DFT-r2SCAN predicts that YMgSi2 (I41/amd) has a principal EFG component Vzz at the Y site of 1.01 ×10²¹ V/m², a quadrupole asymmetry parameter for yttrium of 0.21, a principal EFG component Vzz at the Mg site of 0.42 ×10²¹ V/m², a quadrupole asymmetry parameter for magnesium of 0.16, a magnitude of e²qQ/h at the Mg site of 2.03 MHz and a Mg NQR frequency ν_NQR (highest line) of 0.605 MHz. DFT-r2SCAN predicts that the (Ta_Hf + Sr_Hf) complex in hafnia (Pca21) (remark: the host may rearrange around Sr_Hf–Ta_Hf(+2); the host may rearrange around Sr_Hf–Ta_Hf(+1)) has a double donor level (2+/+) above Ev of -0.07 eV. r2SCAN+rVV10 gives C18H36I20N4 (P-1) a n(I 5p) per atom summed over filled states of 5.0 and a centroid of the occupied I 5p PDOS (E_VBM = 0) of -1.77 eV. DFT-r2SCAN gives Sc2MgAu4Al (R-3m) a shortest Au–Al distance of 2.78 Å, a shortest Sc–Au distance of 2.84 Å and a shortest Mg–Au distance of 2.87 Å. DFT-r2SCAN predicts that BaPt2Sn2 (C2/m) has a V/N of 26 Å3/atom. r2SCAN+rVV10 predicts that Cs8O3I2 (C2/m) has an energy above the convex hull of 82 meV/atom, a cohesive energy of 2.71 eV atom⁻¹, a density ρ of 4.05 g/cm3 and a ΔEf with SOC of -1.349 eV atom⁻¹. r2SCAN+rVV10 gives K2NaI3 (Immm) a DOS effective mass md* of the conduction band of 0.32 m₀, an effective density of states in the conduction band at 300 K of 4.6e+18 cm^-3, an energy distance from the lowest conduction band to the next of 1.54 eV, an effective hole mass of 2.1 m₀, a m*_DOS,h of 2.6 m₀ and an effective density of states in the valence band at 300 K of 1e+20 cm^-3. DFT-r2SCAN gives ThRhAl (P-62m) an elastic stiffness constant C11 of 165 GPa, an elastic stiffness constant C12 of 82.2 GPa, an elastic stiffness constant C13 of 110 GPa, an elastic stiffness constant C33 of 206 GPa and an elastic stiffness constant C44 of 52.3 GPa. DFT-HSE06 predicts that Nb5Pt (Cmmm) has an enthalpy of formation of -0.3 eV atom⁻¹. DFT-HSE06 predicts that Ca2Sn3O8 (P63mc) has an electronic dielectric constant of 3.30, an optical refractive index of 1.82, a n_max − n_min of 0.177, a sub-bandgap reflectance of 0.084 and an αel of 19.1 Å³ per formula unit. DFT-r2SCAN predicts that spinel CuRh2S4 (Fd-3m) has a single-axis rms displacement u_rms (Cu, 298 K) of 0.096 Å, a single-axis rms displacement u_rms (Rh, 298 K) of 0.079 Å and a single-axis rms displacement u_rms (S, 298 K) of 0.081 Å. DFT-r2SCAN gives Ba4PdZn3 (Pmm2) a color coordinate L* of 79, an a* coordinate in CIELAB color space of -1, a color parameter b* of 18 and a chroma C* of 18. PBEsol with spin–orbit coupling gives B33 HfNi a TCR at 300 K of 0.35 % per K, a volume resistivity at 77 K of 5.9 μΩ·cm, a 300 K resistivity of a 8 nm line along the most conductive of the three axes of 37 μΩ·cm, a current-weighted MFP at 300 K of 5.2 nm, a transport relaxation time τtr (Drude model, 300 K) of 11 fs and an electronic heat conductivity λe at 300 K by the Wiedemann–Franz–Lorenz law of 24 W/m-K. DFT-HSE06 gives Na3Ni(AsO4)(CO3) (P21/m) a calculated Eg of 5.2 eV. r2SCAN+rVV10 shifted to the HSE06 gap predicts that YHBrCl (P-6m2) has a refractive index extrapolated to infinite wavelength of 2.02, an electronic dielectric constant of 4.06, a real refractive index (589 nm) of 2.07, a birefringence in the long-wavelength limit of 0.090, a refractive-index anisotropy at 589 nm of 0.105 and a νd of 28. r2SCAN+rVV10 gives CsErNb6Br18 (P-31c) a modulus of rigidity (G) of 17.0 GPa, a Young's modulus (Y) of 41.8 GPa, a Poisson's coefficient ν of 0.23, a density ρ of 5.18 g/cm3, a bulk modulus of elasticity of 25.7 GPa and a universal anisotropy index (5G_V/GR + KV/KR − 6) of 0.30. DFT-r2SCAN predicts that palladium(II) selenide (P42/mbc) has a compression modulus of 104 GPa. PBEsol+SOC gives TiNbCu4Al2 (P4/mmm) (1 + 1 superlattice) a calculated Eg of 0.0 eV. DFT-r2SCAN predicts that La3MgAl2O9 (P-3m1) has a reflectance at 450 nm of 10 %, a reflectance at 550 nm of 8 %, a reflectance at 633 nm of 6 % and a reflectance at 650 nm of 5 %. DFT-r2SCAN gives ScPtCuSn (F-43m) a shortest Pt–Sn distance of 2.80 Å, a shortest Sc–Cu distance of 2.80 Å and a shortest Sc–Pt distance of 2.80 Å. DFT-r2SCAN gives zinc aluminate spinel a quadrupole asymmetry parameter for oxygen of 0.00, a magnitude of e²qQ/h at the O site of 0.974 MHz and an O NQR frequency ν_NQR (highest line) of 0.292 MHz. DFT (LDA) predicts that In2HfCl2Br4 (C2/m) has a V/N of 27 Å3/atom. DFT-r2SCAN gives ZnRhF6 (R-3) a Zn phonon band center of 176 1/cm, a Rh phonon band center of 280 1/cm and a F phonon band center of 303 1/cm. DFT-r2SCAN gives WNi2Ir2 (C2/m) a D(EF) of 1.10 per eV per atom. DFT-r2SCAN predicts that the point defect Vac_Sr (q = 0) (site 2 of 2) in BaSr3S4 (P4/mmm) (32 atoms per supercell) has an average outward displacement of the defect's nearest neighbors of 0.172 Å and a largest displacement magnitude among host-lattice atoms of 0.320 Å. r2SCAN+rVV10 shifted to the HSE06 gap predicts that Cs3InBi2 (Ibam) has a calculated energy difference ΔE (absorption onset minus band gap) of 0.24 eV, a lowest photon energy with direct absorption coefficient α_dir ≥ 10 μm⁻¹ of 1.56 eV, a direct contribution to the absorption coefficient at 589 nm of 12 per μm and an ideal solar cell efficiency for a 0.5 μm thick absorber with direct absorption only of 20.4 %. DFT-r2SCAN predicts that HfTiNi2Cu2Al2 (P-4m2) has a Drude plasma frequency of 3.48 eV, an rms Fermi velocity ⟨v_F²⟩^(1/2) of 3.76 ×10⁵ m/s, an interconnect figure of merit ρλ of 16.2 ×10⁻¹⁶ Ω m², a ħω_p,min of 3.42 eV, an ωp,max of 3.50 eV and an electrical resistivity times electron mean free path (ρ·λ) for transport along the best axis of 16.1 ×10⁻¹⁶ Ω m². HSE06 with spin–orbit coupling gives n-type conduction in TlLuS2 (R-3m) a thermopower at 600 K for a doping level of 1e+18 cm⁻³ of -646 μV/K, a thermopower at 600 K for a doping level of 1e+19 cm⁻³ of -448 μV/K, a thermopower at 600 K for a doping level of 1e+20 cm⁻³ of -254 μV/K and a thermopower at 600 K for a doping level of 1e+21 cm⁻³ of -91 μV/K. DFT-r2SCAN predicts that TaRuIrPt (Pmmm) has a V/N of 15 Å3/atom. DFT-r2SCAN predicts that SrFe3Ge2 (P63/mmc) has a D(EF) of 0.55 per eV per atom. DFT-r2SCAN gives Y2AuZn7 (P-4m2) a spectral position of the reflectivity minimum of 400 nm and a reflectance R(λ_dip) of 37 %. PET-OMat-S (machine-learned potential) gives FeCoB2 (Amm2) an enthalpy of formation of -0.4 eV atom⁻¹.